DFT results

HSE06 fit to orders run on BaAg2MnV2O8 (space group P-3), transition: Curie finished: mean-field Curie temperature from HSE06 energy mapping = 3 K, Weiss temperature θ from exchange constants fitted to HSE06 spin-configuration energies = 3 K, HSE06 spin-wave bandwidth from exchange constants fitted to magnetic orderings = 0.000 meV, spin stiffness D (HSE06, fit to magnetic orderings) = 1 meV Å²
DFT-LDA run on Pt3Au5 (space group Cmmm) (remark: doubtful: it includes the strain energy of another functional's geometry) finished: heat of formation = 0.1 eV/atom
r²SCAN run on calcium iridium gallium phosphide CaIr2GaP (space group P4/nmm) finished: L* (CIELAB colour) = 75, CIE 1976 a* coordinate = 5, CIELAB yellow-blue coordinate b* = -2, CIELAB chroma C* = 5
r²SCAN with HSE06 band edges run on Ag2PO3F (space group C2/c), C on O's site, site 8f at 0.18 0.34 0.32 finished: zero-phonon transition energy for electron capture by the q = +1 defect = 1.69 eV, reorganization energy for electron capture by the q = +1 defect = 0.42 eV, average vibrational quantum for electron capture by a centre of charge +1 = 56 meV, classical barrier for electron capture by multiphonon emission at a center of charge +1 = 0.96 eV, free-to-bound emission peak (radiative electron capture, initial q = +1) = 1.27 eV, photoluminescence linewidth at 300 K for recombination of a conduction-band electron with the defect in charge state +1 = 0.41 eV
r²SCAN run on strontium aluminum tantalum oxide Sr4AlTaO8 (space group Cmmm), evaluated at temperature T = 600 K finished: a-axis lattice thermal conductivity of a single 100 nm grain = 2.9 W/m-K, intragrain lattice thermal conductivity along b for a grain size of 100 nm = 2.3 W/m-K, lattice thermal conductivity along the c axis within a single 100 nm grain = 2.9 W/m-K
r²SCAN with spin–orbit coupling run on V3Cr3Sn2 (space group R32) finished: V orbital moment for magnetization along [110] = -0.023 μB
r²SCAN run on MoSi2(001)/Si(110) interface with interstitial H, impurity sheet density 0.8×10¹⁴ cm⁻² (remark: an idealized interface; this method failed its lab check) finished: change in the conduction-band Schottky barrier with dopant segregation (doped − undoped) = -0.02 eV
r²SCAN run on Zr-Ag compound ZrAg4 (space group Pnma) finished: heat of formation = 0.0 eV/atom